## PbNb2V2O11 [R-3m]
DFT-r2SCAN results
unit cell volume (hexagonal axes): 724.7 Å³
number of formula units Z: 3